First-principles data

DFT (PBE) run on Fe5CrN2 (space group C2) finished: density = 7.35 g/cm³, decomposition energy ΔEd (compound minus competing phases) = 72 meV/atom, cohesive energy = 4.99 eV atom⁻¹, density of states at the Fermi level = 0.72 per eV per atom
DFT (r2SCAN) run on Cr2AlLiN4 (space group Pnnm) finished: density = 5.13 g/cm³, decomposition energy ΔEd (compound minus competing phases) = 120 meV/atom, cohesive energy = 4.78 eV atom⁻¹
DFT (r2SCAN) run on InRu4Zr2Mg (space group P4/mmm) finished: density = 9.18 g/cm³, cohesive energy = 5.46 eV atom⁻¹, density of states at the Fermi level = 0.98 per eV per atom
r²SCAN+U+rVV10 run on MnWI5 (space group Cmme) finished: density = 5.18 g/cm³